DFT results

| crystal | symmetry | functional | remark | magnetic moment [μB/formula unit] |
|---|---|---|---|---|
| Y2CuPaO6 | R-3m, no. 166 | DFT-r2SCAN | - | 0.00 |
| FrYbMnSe3 | Cmcm, no. 63 | r²SCAN+rVV10 | - | 4.00 |
| Mg2PbBi2 | P-3m1 | r²SCAN+rVV10 | - | 0.00 |
| GdRuO4 | C2/c, no. 15 | r²SCAN+rVV10 | - | 0.00 |
| L12 Fe3Ga | - | r²SCAN+rVV10 | - | 7.26 |
| CaCu4Zn2 | I4/mmm | DFT-r2SCAN | - | 0.00 |
| Na3Ca3NiAs4 | P63mc, no. 186 | DFT-PBE | - | 0.00 |
| Sm2Bi2Ti3O12 | I4/mmm, no. 139 | DFT-HSE06 | 4f moments left out | 0.00 |
| KLuTiO4 | P4/nmm, no. 129 | DFT-HSE06 | - | 0.00 |
| Lu2Ta5V3Fe20 | I-4m2, no. 119 | DFT-PBEsol | - | 21.78 |
| Rb2MnGaN4 | P2/c, no. 13 | DFT-r2SCAN | - | 0.00 |
| BiAsO4 | I41/a | DFT-r2SCAN | - | 0.00 |
| Na8Ta9N18 | C2/m, no. 12 | DFT-r2SCAN | the magnetic order is undecided | 0.60 |
| Ca2CeBr6 | C2/m | r²SCAN+rVV10 | - | 2.00 |
| Li2NiCoO4 | C2/c, no. 15 | r²SCAN+U | - | 0.00 |
| K2LiRhCl6 | C2/m, no. 12 | r²SCAN+rVV10 | - | 0.00 |
| V2ZnSn2 | I4/mmm | DFT-r2SCAN | - | 0.00 |
| TlScO3 | R-3, no. 148 | DFT-HSE06 | - | 0.00 |
| GdCrTeO6 | P-31c | PBE+U | other calculations of this phase find no net moment | 10.00 |
| CsCl-type VTc | - | DFT-r2SCAN | - | 0.00 |
| CoMnGaCrN4 | P4/nmm, no. 129 | DFT-r2SCAN | the magnetic order is undecided | 0.07 |
| AlRuO4 | P2/c, no. 13 | DFT-r2SCAN | - | 0.00 |
| Y2RuIr | Fm-3m, no. 225 | DFT-r2SCAN | - | 0.00 |
| BaW2O6 | Cmcm, no. 63 | DFT-HSE06 | - | 0.88 |